At the DFT-HSE06 level, tetragonal BePbCd2S4 (No. 121) shows a unit cell volume (16 atoms) of 379.7 Å³.
At the DFT-PBEsol level, MnSnF6 (P-1) shows a unit cell volume (8 atoms) of 123.5 Å³.
At the r2SCAN+rVV10 level, NaO2 (Pnnm) shows a unit cell volume of 77.10 Å³, a number of formula units Z of 2 and a volume per atom of 12.85 Å³.
At the DFT-PBEsol level, tetragonal Zn4P2S (No. 123) shows a unit cell volume of 120.0 Å³, a number of formula units Z of 1 and a volume per atom of 17.14 Å³.
According to SevenNet-l3i5 (machine-learned potential), monoclinic Ca2ZrPbO6 (No. 12) has a unit cell volume (20 atoms) of 279.5 Å³.
At the DFT-r2SCAN level, tetragonal CuAl (No. 129) shows a unit cell volume (Z = 2) of 53.04 Å³.
At the DFT-PBEsol level, hexagonal Ba3Mg3In2Ga (No. 189) shows a unit cell volume of 280.1 Å³, a number of formula units Z of 1 and a volume per atom of 31.12 Å³.
According to SevenNet-0 (machine-learned potential), tetragonal InNaO (No. 123) has a unit cell volume of 52.16 Å³, a number of formula units Z of 1 and a volume per atom of 17.39 Å³.